Computed values

| crystal | space group | theory | remark | magnetic moment [μB per formula unit] |
|---|---|---|---|---|
| Cu2Al3TaS8 | R-3m | r²SCAN | - | 0.00 |
| Cu2ZnGeS4 | P-42m | r²SCAN | - | 0.00 |
| DyBeGe | P-6m2 | r²SCAN | 4f moments left out | 0.00 |
| V5O12 | P-1 | r²SCAN+U | - | 0.00 |
| Fe3Al | I4/mmm | PBEsol+SOC | - | 5.77 |
| Sr3FeWO7 | I4mm | r²SCAN+U | - | 0.00 |
| NiCoO2 | R-3m | HSE | - | 1.0 |
| Sr2V3O8 | C2/m | SCAN+rVV10 | - | 3.00 |
| MgSiTe3 | P-1 | r²SCAN+rVV10 | - | 0.00 |
| Fe3Ni | P63/mmc | GGA-PBEsol | - | 0.00 |
| BaSc8SnSb4Te5 | P2/m | r²SCAN | - | 0.00 |
| Be2SiP2Se | I-4m2 | r²SCAN | - | 0.00 |
| Na(NH3)NH2 | Pmn21 | r²SCAN | - | 0.00 |
| As2Se2S | C2/m | r²SCAN+rVV10 | - | 0.00 |
| LiScBi | F-43m | r²SCAN | - | 0.00 |
| NbNiZn2 | I4/mmm | r²SCAN | - | 0.7 |